MoNi5 (space group #189); r2SCAN; formation energy 0.0 eV per atom
LaIrCu (space group Imma); HSE06; formation energy -0.5 eV per atom
Y2PdSn6 (space group #65); r2SCAN; formation energy -0.6 eV per atom
Be2GeSiP4 (space group I-4); r2SCAN; formation energy -0.4 eV per atom
V7S8 (space group #2); r2SCAN; formation energy -1.3 eV per atom
V4SiC2S (space group #187); r2SCAN; formation energy -0.7 eV per atom
TlPd2TiO5 (space group #51); r2SCAN; formation energy -1.5 eV per atom
barium metaniobate (space group #162); r2SCAN; formation energy -3.1 eV per atom
Mg2HfTa3N6 (space group #12); r2SCAN; formation energy -1.4 eV per atom
IrIn2 (space group I4/mcm); r2SCAN; formation energy -0.2 eV per atom
ScRuMn (space group #194), random solid solution; r2SCAN; formation energy -0.3 eV per atom
Nb4SiSe8 (space group #160); r2SCAN; formation energy -0.9 eV per atom